Calculations on Ag₂SiSe₃ (space group P2₁/c, no. 14) with r2SCAN yield a formation energy per atom of -0.34 eV per atom.
Calculations on the platinum boride Pt₂B (space group Pnnm, no. 58) with PBEsol yield a B0 of 254 GPa.
With r2SCAN, we obtain for the chromium manganese arsenide CrMnAs₂ (space group Pnnm, no. 58) a logarithmic derivative of the magnetic moment with respect to volume of 0.85 and a bulk modulus (K) of 76.8 GPa.
With HSE06, we obtain for CoMn2O4 (space group I41/amd) a calculated VBM–CBM gap of 1.74 eV.
With r2SCAN, we obtain for an intermetallic PtCu₂Ag₅(111) slab (space group P4/mmm, no. 123) a surface energy per unit area of 1.21 J/m².
With r2SCAN, we obtain for BaSr2F7 (space group C2/m) a hull distance of 66 meV atom⁻¹, an atomisation energy per atom of 4.92 eV per atom and a density ρ of 4.19 g/cm3.
Calculations on CuPt-ordered In₂AsSb (at p = 2 GPa) with r2SCAN yield a mean atomic volume of 30.7 Å3/atom.
Calculations on intermetallic MnPtCu₂ (space group P4/mmm, no. 123) (at p = 2.5 GPa) with r2SCAN yield a magnetic moment per atom of 1.17 μB/atom.
Calculations on the yttrium scandium nitride Y₂ScN₃ (space group P3̄m1, no. 164) with HSE06 yield a calculated lowest direct bandgap of 1.64 eV.
With r²SCAN+rVV10, we obtain for CsPbIBr₂ (space group P4/mbm, no. 127) a DOS effective mass md* of the conduction band of 0.48 m_e, an effective density of states in the conduction band at 300 K of 8.2e+18 per cm³, a ΔE to next CB of 0.42 eV, a hole effective mass mh* of 0.25 m_e, a hole DOS mass mdh of 0.25 m_e and a VB effective density of states at 300 K of 3.2e+18 per cm³.
With r2SCAN, we obtain for the chromium manganese boride CrMnB₂ (space group Amm2, no. 38) a magnetic moment per atom of 0.00 μB/atom.
Calculations on the calcium silver magnesium fluoride CaAg₂MgF₆ (space group P2₁/c, no. 14) with r2SCAN yield a ratio of bulk modulus to shear modulus of 3.08, a longitudinal acoustic velocity of 4.90 km s⁻¹, a transverse speed of sound of 2.33 km s⁻¹, a mean acoustic wave velocity of 2.63 km s⁻¹, a Debye temperature (ΘD) of 329 K and a glass limit of κ_lat of 0.94 W m-1 K-1.